Calculations on Ba2Zn3 (space group #43) with r2SCAN yield a unit cell volume of 1167 Å³ and a number of atoms in the cell of 40.
With PBEsol, we obtain for Cd4Pd2GaAl (space group P-6m2) a unit cell volume of 144.5 Å³ and a number of formula units Z of 1.
With HSE06, we obtain for SrAl2O(BO3)2 (space group #167) a cell volume V (hexagonal axes, Z = 6) of 1005 Å³.
Calculations on RbMnF4 (space group #12) with PBE yield a volume of the unit cell (Z = 6) of 712.4 Å³.
With PET-OMAD-S (machine-learned potential), we obtain for Ca3La6BC2Sn3 (space group #12) a cell volume of 805.3 Å³, a number of atoms in the cell of 30 and a volume per atom of 26.84 Å³.
With HSE06, we obtain for Fe2Co3Ga (space group #12) a unit cell volume of 146.3 Å³ and a number of atoms in the cell of 12.
With AM05, we obtain for Ag7PbP3S12 (space group #14) a cell volume (Z = 4) of 1961 Å³.
With GFN1-xTB (tight binding), we obtain for 1T-niobium diselenide a unit cell volume (3 atoms) of 51.87 Å³ and a volume per atom of 17.29 Å³.
With r²SCAN+rVV10, we obtain for Sc3Ge7 (space group #65) a unit cell volume of 358.4 Å³ and a number of formula units Z of 2.
With r2SCAN, we obtain for In2Ga2AsPSb2 (space group Cm) a unit cell volume of 448.1 Å³, a number of atoms in the cell of 16 and a volume per atom of 28.01 Å³.
With r²SCAN+SOC, we obtain for Pd2Au2Zn (space group #69) a unit cell volume (20 atoms) of 309.3 Å³ and a volume per atom of 15.47 Å³.
With PBE+D3(BJ), we obtain for BiSbS3 (space group #8) a unit cell volume (30 atoms) of 737.9 Å³ and a volume per atom of 24.60 Å³.
With N12, we obtain for HfZrSi (space group #129) a cell volume V (6 atoms) of 111.5 Å³.
With r²SCAN+rVV10, we obtain for Ag15GaSn7TcSe8S16 (space group #1) a cell volume V (48 atoms) of 1183 Å³.
Calculations on MgCd2Zn2O5 (space group #21) with PBEsol yield a cell volume V (40 atoms) of 538.7 Å³.
Calculations on Rb4TeSe (space group P21/m) with r²SCAN+rVV10 yield a volume of the unit cell of 494.9 Å³, a number of formula units Z of 2 and a volume per atom of 41.24 Å³.